DFT results

According to r²SCAN+U, Li₂Cr₄Si₄O₁₃ in #2 has an E_form of -2.57 eV/atom.
According to r²SCAN+SOC, BaNiO3-type barium titanium sulfide (remark: The undoped crystal's own electrons and holes change the coefficient by 10 μV/K or more up to 10²⁰ per cm³ at 300 K, up to 10²⁰ at 600 K and up to 10²¹ at 900 K, and the second set's often at heavier doping and lower temperature too. Those values, of which some even have their sign reversed, hang on the overlap, and on giving electrons and holes the same relaxation time. r2SCAN can close a real gap. HSE06 gives these bands a gap of 0.17 eV) has an undoped electrical conductivity over relaxation time along the a axis at 300 K of 3.5 ×10¹⁸ per Ω m s, an undoped electrical conductivity over relaxation time along the a axis at 600 K of 6.0 ×10¹⁸ per Ω m s, an undoped electrical conductivity over relaxation time along the a axis at 900 K of 9.4 ×10¹⁸ per Ω m s, an intrinsic electrical conductivity in the c direction divided by the relaxation time at 300 K of 4.9 ×10¹⁸ per Ω m s, an intrinsic electrical conductivity in the c direction divided by the relaxation time at 600 K of 11 ×10¹⁸ per Ω m s and an intrinsic electrical conductivity in the c direction divided by the relaxation time at 900 K of 21 ×10¹⁸ per Ω m s.
According to DFT-r2SCAN, ScZrPdPt in F-43m has a Poisson's ratio ν of 0.41, a ρ of 9.97 g/cm3 and a bulk modulus B of 141 GPa.
According to DFT-HSE06, BaBi₂Ga₂O₇ in #155 has an E_form of -1.83 eV/atom.
According to r²SCAN+U, Bi₁₂FeO₂₀ in #23 has a shear modulus G of 29.6 GPa, an elastic modulus (E) of 76.3 GPa, a Poisson's ratio ν of 0.29, a ρ of 9.02 g/cm3, a bulk modulus B of 60.0 GPa and a Ranganathan–Ostoja-Starzewski anisotropy index of 0.91.
At the r²SCAN+rVV10 level, NbTeS₄ in #2 shows a convex hull distance ΔE_hull of 80 meV atom⁻¹, a cohesive energy (E_coh) of 4.17 eV/atom, a ρ of 4.02 g/cm3 and a formation energy with SOC of -0.568 eV/atom.
At the r²SCAN+rVV10 level, C₁₆H₁₈N₄O₄ in #2 shows a convex hull distance ΔE_hull of 216 meV atom⁻¹, a cohesive energy (E_coh) of 4.88 eV/atom and a ρ of 1.48 g/cm3.
According to DFT-r2SCAN, CuAg₁₂Au₅ in #12 has an unscreened plasma frequency of 7.37 eV, a root-mean-square Fermi velocity of 11.8 ×10⁵ m/s, an electrical resistivity times electron MFP of 11.2 ×10⁻¹⁶ Ω m², a plasma frequency along the direction where it is lowest of 6.95 eV, a maximum Drude plasma frequency of 7.72 eV and a best-axis ρλ of 10.2 ×10⁻¹⁶ Ω m².
According to r²SCAN+rVV10, Cs3Ca2I7 in I4/mmm has an average Bader volume of Cs of 43.4 Å3, an average Bader volume of Ca of 14.0 Å3 and an average Bader volume of I of 56.1 Å3.
At the DFT-r2SCAN level, Ba₃Bi(BO₃)₃ in #148 (at 300 K) shows a cubic-to-harmonic force ratio in percent at classical thermal displacements of 14, a percent 4-phonon contribution to τ⁻¹ of heat-carrying phonons of 19 and a tunnelling contribution as a percentage of thermal conductivity of 45.
As measured, MgSiO3 (clinoenstatite) at ambient pressure has a refractive index of 1.66 (at 589 nm, single listed index). At the HSE06+BSE level, MgSiO3 post-perovskite in Cmcm (at 3 GPa) shows a 589 nm reflectivity of 8.697 % and an index of refraction at 589 nm of 1.837.
According to r²SCAN+rVV10, AgMgSeI in #29 has an average volume per atom of 29.9 Å^3/atom.
At the DFT-r2SCAN level, lanthanum tristannide (LaSn₃) in #194 shows a dNN(Sn–Sn) of 3.10 Å and a nearest-neighbour bond length d(La–Sn) of 3.41 Å.
At the PET-OMAD-S (machine-learned potential) level, WMn₂Si in #225 shows a speed of sound (longitudinal, polycrystalline) of 6.159 km s⁻¹, a vt (polycrystal) of 3.218 km s⁻¹ and an elastic Debye temperature θD of 470.7 K.
At the r²SCAN+rVV10 with HSE06 band edges level, the Ag₂SeO₄(111)/CaIn₂P₂(0001) heterojunction shows a valence-band edge of Ag₂SeO₄ above that of CaIn₂P₂ of -1.97 eV and a conduction-band edge of Ag₂SeO₄ above that of CaIn₂P₂ of -1.08 eV.
According to PET-OMat-S (machine-learned potential), Sc₂TiPtN in #123 has an average volume per atom of 15.7 Å^3/atom.